When the point defect V_S in monoclinic Cs3DyS6Tb2 (C2/m) (site 4i at 0.23 0 0.68) is calculated with hybrid DFT (HSE06) (remark: further charges may be stable; 4f levels left out), the (1+/2+) double donor level above the valence band is 2.05 eV, the (1+/2+) double donor level below the conduction band is 0.95 eV, the (0/1+) donor level above the valence band is 2.97 eV and the (0/1+) donor level below the conduction band is 0.02 eV.

When the point defect Mg_Y in monoclinic SbSe3Y (P21/m) is calculated with DD-RSH-CAM, the (1−/0) acceptor level above the valence band is 0.04 eV and the (1−/0) acceptor level below the conduction band is 1.42 eV.

We ran r²SCAN with HSE06 band edges on the point defect S_P in monoclinic KP3Si2 (C2/c) (site 8f at 0.17 0.06 0.94) (remark: further charges may be stable) and found that its (0/1+) donor level above the valence band is 1.64 eV and its (0/1+) donor level below the conduction band is 0.04 eV.

We ran hybrid DFT (HSE06) on the point defect Ti_Hf in amorphous Al25Hf12.5O62.5 (mean over sites) (remark: this method failed its lab check; a learned potential made the glass) and found that its (1−/0) acceptor level above the valence band is 3.71 eV, its (1−/0) acceptor level below the conduction band is 2.02 eV, its (2−/1−) double acceptor level above the valence band is 5.26 eV and its (2−/1−) double acceptor level below the conduction band is 0.47 eV.